Calculated properties

Task: estimate the the study of adsorption in BEEF-vdW (on RPBE's structures) result for the (111) nickel disilicide surface in Fm-3m, No. 225.
Answer: BEEF-vdW error estimate for E<sub>ads</sub>(H) 0.11 eV, BEEF-vdW error estimate for E<sub>ads</sub>(S) 0.12 eV and Bayesian error estimate (BEEF-vdW) for the difference in hydrogen and sulfur adsorption energies 0.11 eV